Computed values

Compound  Symmetry  Functional  Average volume per atom [Å^3/atom]
tetragonal YHfSb  No. 139  r²SCAN  25
monoclinic Cu₂MnSnTe₂Se₂  No. 5  r2SCAN+rVV10  26